Compound  Symmetry  Method  Result
GeSi3O8  #156  SevenNet-l3i5 (machine-learned potential)  volume of the conventional unit cell 218.3 Å³; number of atoms in the cell 12; volume per atom 18.19 Å³
InAgTe2  #33  r2SCAN  cell volume (Z = 4) 545.5 Å³; volume per atom 34.10 Å³
Al5PtCuNi2Ir  #8  r2SCAN  unit-cell volume (Z = 2) 281.1 Å³
In14MnGeTe8Se16  #8  r2SCAN+rVV10  cell volume V 2656 Å³; number of formula units Z 2
EuPd2C2  Fddd  PBE+U  unit cell volume (Z = 8) 608.0 Å³
BeCdSn2As4  C2  r2SCAN  unit cell volume 402.6 Å³; number of formula units Z 2
Bi2InSbTe6  Imm2  MACE-MPA-0 (machine-learned potential)  volume of the unit cell 672.8 Å³; number of atoms in the cell 20
Mo5Ta  #164  TPSS  cell volume 95.94 Å³; number of atoms in the cell 6
MoTlCs2F6  #225  r2SCAN+U  volume of the conventional unit cell 836.4 Å³; number of formula units Z 4; volume per atom 20.91 Å³
Ca2CuO3  Immm  optB88-vdW  unit-cell volume 150.2 Å³; number of atoms in the cell 12; volume per atom 12.52 Å³
AcCsCl4  #227  PET-MAD-S 1.6 (machine-learned potential)  unit-cell volume 3313 Å³; number of atoms in the cell 96
VTiO4  #10  r2SCAN+U  cell volume (12 atoms) 135.5 Å³; volume per atom 11.29 Å³